DFT results

compound  symmetry  method  result
C14H20CuF12N2O2  P2/c  rVV10  unit cell volume (Z = 2) 971.3 Å³
ordered In0.5Ga0.25Al0.25N  I-4  GFN1-xTB (tight binding)  volume of the unit cell 234.6 Å³; number of atoms in the cell 16; volume per atom 14.66 Å³
Sr2PtZn4Ga3  P-4m2  r²SCAN  unit-cell volume (10 atoms) 199.6 Å³
Ta3WV4Ge4  I4mm  MACE-MPA-0 (machine-learned potential)  volume of the conventional unit cell 357.9 Å³; number of formula units Z 2
Ta3WSTe7  Cm  rev-vdW-DF2  unit cell volume 612.8 Å³; number of atoms in the cell 24
CoCu2Sn2  P-6m2  AM05  unit cell volume (5 atoms) 78.80 Å³; volume per atom 15.76 Å³
GaAlIn3BAs6  Cm  r²SCAN+D3(BJ)  unit-cell volume (24 atoms) 561.9 Å³
C7H4Br2S  P21/m  r²SCAN+rVV10  unit cell volume 384.1 Å³; number of formula units Z 2
Sn2Re2S7Se  Pm  PBE+D3(BJ)  volume of the conventional unit cell 237.1 Å³; number of formula units Z 1
Ba2Sc6C3Te6  P-31m  r²SCAN  unit cell volume 412.8 Å³; number of atoms in the cell 17
MoTe3  Imm2  r²SCAN+D4  unit cell volume (Z = 4) 619.2 Å³
Mn2STe  R3m  GGA-PBE  cell volume V (hexagonal axes) 317.5 Å³; number of formula units Z 3; volume per atom 26.46 Å³
ReB3  R-3m  vdW-DF3-opt2  volume of the conventional unit cell (hexagonal axes) 217.7 Å³; number of atoms in the cell 24
YAlSe3  Pm  r²SCAN+rVV10  unit cell volume (Z = 2) 277.4 Å³
Mg6FeS6O2  I4/mmm  TM  volume of the conventional unit cell 487.3 Å³; number of formula units Z 2
Mg2BiSbN4  I-4m2  GGA-PBEsol  conventional cell volume 197.6 Å³; number of formula units Z 2
CuAg2Sn  I4/mmm  PET-MAD-S 1.6 (machine-learned potential)  unit cell volume (Z = 2) 138.8 Å³; volume per atom 17.34 Å³
CaLu2O4  Pnma  r²SCAN  unit cell volume 367.9 Å³; number of atoms in the cell 28; volume per atom 13.14 Å³
La2Pt2Bi  P4/mbm  r²SCAN+rVV10  cell volume V 251.0 Å³; number of formula units Z 2; volume per atom 25.10 Å³
MnCo4Ru  Amm2  SevenNet-l3i5 (machine-learned potential)  cell volume V (Z = 2) 136.0 Å³; volume per atom 11.33 Å³
BaSr2Ga  P4/mmm  r²SCAN  volume of the conventional unit cell 174.8 Å³; number of atoms in the cell 4
double perovskite Ba2CdWO6  Fm-3m  PBE0  cell volume 582.4 Å³; number of formula units Z 4
BeCu2Br2Cl2  Fmm2  r²SCAN  cell volume V 613.0 Å³; number of formula units Z 4
ScGaAl  P-6m2  PET-OMAD-S (machine-learned potential)  unit cell volume 52.04 Å³; number of formula units Z 1